Task: estimate the PET-OMAD-S (machine-learned potential) result for InNaO$_2$ [R$\bar{3}$m, No. 166].
Answer: min. optical phonon freq. at Γ (imag. as negative) 142.8 cm⁻¹, average linear thermal expansion coefficient at 300 K 13.95 ×10⁻⁶ K⁻¹, basal-plane linear expansion coefficient α$_⊥$ at 300 K 14.79 ×10⁻⁶ K⁻¹, linear expansion coefficient α$_{∥c}$ at 300 K 12.26 ×10⁻⁶ K⁻¹, macroscopic Grüneisen parameter at 300 K 1.335 and isobaric heat capacity at 300 K 85.72 J/(mol K)

Task: estimate the PET-OMAD-S (machine-learned potential) result for RbLaO2 [R-3m].
Answer: min. optical phonon freq. at Γ (imag. as negative) 74.34 cm⁻¹, average linear thermal expansion coefficient at 300 K 5.406 ×10⁻⁶ K⁻¹, basal-plane linear expansion coefficient α$_⊥$ at 300 K -1.578 ×10⁻⁶ K⁻¹, linear expansion coefficient α$_{∥c}$ at 300 K 19.37 ×10⁻⁶ K⁻¹, macroscopic Grüneisen parameter at 300 K 0.709 and isobaric heat capacity at 300 K 92.68 J/(mol K)

Q: What does DFT (PBEsol) give for HfSe$_2$ [P2$_1$/c, No. 14]?
A: The min. optical phonon freq. at Γ (imag. as negative) is 53.86 cm⁻¹, the average linear thermal expansion coefficient at 300 K is 7.423 ×10⁻⁶ K⁻¹, the macroscopic Grüneisen parameter at 300 K is 0.617, the isobaric heat capacity at 300 K is 72.00 J/(mol K) and the S at 298.15 K is 113.37 J/(mol K).

Task: estimate the DFT (PBEsol) result for ordered Nb$_{0.5}$Ta$_{0.5}$Mo [Cmmm, No. 65].
Answer: min. optical phonon freq. at Γ (imag. as negative) 92.54 cm⁻¹, average linear thermal expansion coefficient at 300 K 5.681 ×10⁻⁶ K⁻¹, macroscopic Grüneisen parameter at 300 K 1.670, isobaric heat capacity at 300 K 48.06 J/(mol K) and S at 298.15 K 61.68 J/(mol K)